Calculated properties

| formula | symmetry | system | method | result |
|---|---|---|---|---|
| delafossite CuYO2 | R-3m | Zr replacing Y (Zr(Y)) | r2SCAN with HSE06 band edges | zero phonon line (hole capture at charge -1) 2.69 eV; relaxation energy (hole capture at charge -1) 0.72 eV; mean phonon energy (hole capture at charge -1) 53 meV; lower bound on the Huang Rhys factor (hole capture at charge -1) 13.6; classical barrier to nonradiative capture (hole capture at charge -1) 1.34 eV; emission peak if radiative (hole capture at charge -1) 1.97 eV |
| Li6NBr3 | Ibca | interstitial Br (Br(i)) | r2SCAN with HSE06 band edges | zero phonon line (electron capture at charge 0) 2.27 eV; relaxation energy (electron capture at charge 0) 2.14 eV |